Computed values

Calculations on CoBeF$_{4}$ (space group Cmcm) with r²SCAN+U yield a unit cell volume of 264.2 Å³ and a number of formula units Z of 4.
Calculations on MnCdMgTe$_{3}$ (space group P3m1) with r2SCAN yield a volume of the unit cell of 201.1 Å³ and a number of formula units Z of 1.
Calculations on Li2AuCl (space group R-3m) with r2SCAN yield a unit-cell volume (hexagonal axes, 12 atoms) of 210.8 Å³ and a volume per atom of 17.57 Å³.
Calculations on Al$_{3}$NiPt$_{2}$Ti$_{2}$Hf (space group Amm2) with PET-OMat-S (machine-learned potential) yield a unit-cell volume of 287.0 Å³ and a number of atoms in the cell of 18.
Calculations on Cs$_{2}$IBr (space group Fm$\bar{3}$m) with LAK yield a volume of the unit cell of 722.9 Å³ and a number of formula units Z of 4.
Calculations on CaLaCo (space group P-3m1) with r2SCAN yield a unit cell volume (Z = 2) of 193.9 Å³.
With rev-vdW-DF2, we obtain for Hf$_{2}$Si$_{3}$C$_{3}$Sn$_{2}$ (space group R3m) a unit cell volume (hexagonal axes) of 495.9 Å³ and a number of atoms in the cell of 30.
With PET-OMat-S (machine-learned potential), we obtain for Sn$_{8}$Ge$_{7}$C (space group F$\bar{4}$3m) a unit cell volume of 1799 Å³ and a number of atoms in the cell of 64.
Calculations on CALYO (space group I4mm) with r2SCAN yield a unit cell volume of 156.2 Å³, a number of formula units Z of 2 and a volume per atom of 11.16 Å³.
With r²SCAN+D3(BJ), we obtain for NiTeS (space group P3m1) a cell volume (Z = 1) of 55.30 Å³.
Calculations on Hf2ZrN (space group C2/m) with r2SCAN yield a volume of the conventional unit cell of 140.7 Å³ and a number of atoms in the cell of 8.
Calculations on Ta$_{3}$SeI$_{7}$ (space group P6$_{3}$mc) with r²SCAN+rVV10 yield a unit cell volume of 680.9 Å³ and a number of formula units Z of 2.
Calculations on BeMgAsH (space group P3m1) with r2SCAN yield a volume of the conventional unit cell of 51.98 Å³ and a number of formula units Z of 1.
With HSE06, we obtain for Bi$_{2}$CaBaLi$_{2}$ (space group C2/m) a unit cell volume of 351.8 Å³ and a number of formula units Z of 2.
With r2SCAN, we obtain for 1:2 ordered perovskite barium magnesium tantalate a cell volume V of 205.5 Å³ and a number of formula units Z of 1.
With GFN1-xTB (tight binding), we obtain for Bi2Se (space group I41/amd) a unit cell volume of 363.0 Å³ and a number of formula units Z of 4.
With PBEsol, we obtain for tin carbide (space group P6$_{3}$mc) a volume of the unit cell (12 atoms) of 191.2 Å³.
With r2SCAN, we obtain for SnNiSc (space group P$\bar{6}$2c) a unit-cell volume of 315.9 Å³ and a number of formula units Z of 6.
Calculations on InLi$_{5}$Te$_{4}$ (space group I$\bar{4}$) with HSEsol yield a unit cell volume (20 atoms) of 528.6 Å³.
With rVV10, we obtain for Ca3In3S3ICl2 (space group Cm) a conventional cell volume of 710.6 Å³ and a number of formula units Z of 2.
Calculations on post-perovskite PtCaO$_{3}$ with PBEsol yield a unit-cell volume (20 atoms) of 225.7 Å³ and a volume per atom of 11.28 Å³.
With LDA, we obtain for Pd$_{2}$LuSi$_{2}$ (space group I4/mmm) a conventional cell volume (Z = 2) of 158.6 Å³.
Calculations on InGe$_{3}$N$_{3}$ (space group C2/m) with r2SCAN yield a volume of the conventional unit cell of 470.1 Å³, a number of formula units Z of 4 and a volume per atom of 16.79 Å³.
With PBEsol, we obtain for IrPd3Al2Bi (space group P4/nmm) a volume of the conventional unit cell of 223.4 Å³, a number of formula units Z of 2 and a volume per atom of 15.96 Å³.
Calculations on pyrochlore silver antimonate with PET-MAD-S 1.6+D3(BJ) (machine-learned potential) yield a unit cell volume of 1084 Å³, a number of atoms in the cell of 80 and a volume per atom of 13.55 Å³.
With HSE06, we obtain for Ba2PdO2Cl2 (space group I4/mmm) a cell volume V of 290.1 Å³, a number of formula units Z of 2 and a volume per atom of 20.72 Å³.
Calculations on germanium telluride (space group Fmmm) with vdW-DF (remark: doubtful: it relaxed to a cell whose proportions differ from the given one's by over 8%) yield a conventional cell volume (16 atoms) of 545.3 Å³ and a volume per atom of 34.08 Å³.
With PBEsol, we obtain for PdSr$_{2}$O$_{3}$ (space group Immm) a unit cell volume of 177.4 Å³ and a number of atoms in the cell of 12.
With r2SCAN, we obtain for Mg2Zn2SSe2Te (space group Amm2) a volume of the unit cell (16 atoms) of 401.7 Å³.
With PET-OMAD-S (machine-learned potential), we obtain for AlIn$_{4}$PSb$_{4}$ (space group P4mm) a unit-cell volume of 256.6 Å³ and a number of atoms in the cell of 10.
With r2SCAN, we obtain for AlPd$_{4}$MgLi$_{2}$ (space group R$\bar{3}$m) a conventional cell volume (hexagonal axes) of 332.2 Å³, a number of atoms in the cell of 24 and a volume per atom of 13.84 Å³.
Calculations on AlPd$_{2}$Mg$_{6}$ (space group P$\bar{3}$m1) with PBEsol yield a cell volume V (9 atoms) of 160.7 Å³.